Calculated properties

Task: estimate the Boltzmann equation in the hybrid HSE06, with Te's mass set to 79 result for CrCuTe<sub>2</sub> (space group R3m) (temperature: 300, mass of: Te, mass: 79.0) (remark: without scattering by electrons or spins, k-mesh untested; metallic, and in good metals electrons carry most of the heat; the lattice part leaves out scattering by electrons, so may be too high).
Answer: HSE06 phonon thermal conductivity in the b direction at room temperature from Boltzmann transport theory with one element's mass artificially altered 3.82 W/(m·K) and κ<sub>lat</sub>,c (300 K, BTE, HSE06, mass substitution on one element) 2.80 W/(m·K)